crystal  space group  functional  unit-cell volume (hexagonal axes, Z = 3) [Å³]  volume per atom [Å³]
PdPt3Te5Se3  R3  DFT-LDA  778.3  21.62